Simulation summary

Within DFT (PBEsol), ZnLiRbS2 in I-4m2, #119 is found to have a bulk modulus K of 33 GPa.
Within DFT (r2SCAN), CuSeO4 in C222_1, #20 is found to have a bulk modulus K of 27 GPa.
Within r²SCAN+U, V2Cu2CaO8 in P-1, #2 is found to have a bulk modulus K of 75 GPa.
MnKP3O9 in P-6c2, #188 was studied in r²SCAN+U, where its bulk modulus K equals 58 GPa.
Within HSEsol, AlPtY in P-62m, #189 is found to have a bulk modulus K of 123 GPa.
Within DFT (r2SCAN), RuLaCa2O6 in P-1, #2 is found to have a bulk modulus K of 141 GPa.
Within DFT (r2SCAN), Ni2Ir13 in P-1 is found to have a bulk modulus K of 349 GPa.
MgTiGa2 in P4/mmm was studied in PET-OMAD-S (machine-learned potential), where its bulk modulus K equals 83 GPa.
Within DFT (r2SCAN), AlB2P3 in Imm2 is found to have a bulk modulus K of 132 GPa.
Within r²SCAN+rVV10, Ba3Bi in P21/m is found to have a bulk modulus K of 15 GPa.
Within DFT (r2SCAN), Ag2Ca6N in P2_1/c, #14 is found to have a bulk modulus K of 31 GPa.
Within WC, ordered CaSe0.8Te0.2 in I4/m, #87 is found to have a bulk modulus K of 50 GPa.
Within DFT (r2SCAN), PtB in P-3m1, #164 is found to have a bulk modulus K of 212 GPa.
Within DFT (r2SCAN), SrRu2Ga3 in Cmcm is found to have a bulk modulus K of 102 GPa.
AlPt9Mn2 in P4/mmm, #123 was studied in DFT (r2SCAN), where its bulk modulus K equals 233 GPa.
SnBaAs in P4/nmm, #129 was studied in r²SCAN+rVV10, where its bulk modulus K equals 37 GPa.
TaRhPdPt in I-4m2 was studied in DFT (r2SCAN), where its bulk modulus K equals 265 GPa.
FeSr2N2 in C2/m, #12 was studied in DFT (r2SCAN), where its bulk modulus K equals 60 GPa.
CuTiGeSi in P4/nmm, #129 was studied in DFT (r2SCAN), where its bulk modulus K equals 132 GPa.
Within DFT (r2SCAN), Al2PON3 in P2_1/m, #11 is found to have a bulk modulus K of 192 GPa.
Fe3MnBi4O12 in P1, #1 was studied in r²SCAN+U, where its bulk modulus K equals 106 GPa.
Within DFT (r2SCAN), PtNi2 in Immm, #71 is found to have a bulk modulus K of 228 GPa.
Within DFT (PBEsol), ordered Zn0.25Mg0.75S in P-43m, #215 is found to have a bulk modulus K of 27 GPa.
Pt3Y4Si in Pmm2, #25 was studied in DFT (r2SCAN), where its bulk modulus K equals 105 GPa.